LiGe$_3$P$_3$ [#26] by HSE => calculated band-gap energy 1.5 eV
Cd$_3$MgSeTe$_3$ [#38] by r²SCANh => calculated band-gap energy 1.7 eV
MnPdCaGe$_2$(1 0 0) surface [#119], 8.3 Å slab by HSE => calculated band-gap energy 0.0 eV
SrI$_2$Br$_4$ [#88] by r²SCAN+rVV10 => calculated band-gap energy 1.3 eV
Zn$_3$Cd$_3$S$_2$Te$_4$ [#8] by GW (G0W0 from r²SCAN) => calculated band-gap energy 1.2 eV
perovskite InLaO$_3$ by HSE => calculated band-gap energy 4.3 eV
UBrF$_2$ [#63] by HSE => calculated band-gap energy 3.3 eV
Mg$_3$V$_5$O$_{16}$B$_4$ [#1] by HSE => calculated band-gap energy 1.4 eV
UYNaS$_4$ [#74] by r²SCAN+rVV10 => calculated band-gap energy 0.6 eV
La2NiSb [Amm2] by GGA-PBEsol => calculated band-gap energy 0.0 eV
Mg$_2$RbCs$_3$Cl$_8$ [#164] by HSE => calculated band-gap energy 6.3 eV
Pd$_3$Ta(0 0 1) surface [#59], 14.5 Å slab by MS-PBEl => calculated band-gap energy 0.0 eV
Cr$_4$MnCuSe$_8$ [#216] by r²SCAN => calculated band-gap energy 0.0 eV
RbAgCuF6 [C2, monoclinic] by r²SCAN => calculated band-gap energy 0.8 eV
InCeOS$_2$ [#129] by HSE => calculated band-gap energy 0.0 eV
NbHfC$_2$ [#160] by r²SCAN => calculated band-gap energy 0.0 eV